- Mg$_2$MnTe$_3$ in Cc, no. 9, (010) face, MgMnTe$_2$ termination above Mg$_2$Te$_2$, from the bulk band edges: r2SCAN+rVV10 surface ionization energy 5.95 eV